r2SCAN predicts that Ti2S3 (C2/m) has a density of states at the Fermi energy of 0.51 per eV per atom.
r2SCAN gives Pt2Sc2Zn15 (R-3m, #166) a real part of the dielectric constant at a wavelength of 633 nm of -6.5 and a dielectric loss factor ε″ at 633 nm wavelength of 15.